MoNbN2 in P-6m2, hexagonal by PET-OMAD-S (machine-learned potential) -> cell volume (Z = 1) 40.43 Å³
ZnBe26Se27 in F-43m by r2SCAN -> unit-cell volume (Z = 4) 3767 Å³
Ca7Sc16SnSe32 in C2/m, monoclinic by HSEsol -> cell volume V (112 atoms) 2776 Å³, volume per atom 24.79 Å³
CoFeTi4S8 in P-1 by r2SCAN -> volume of the conventional unit cell 233.2 Å³, number of formula units Z 1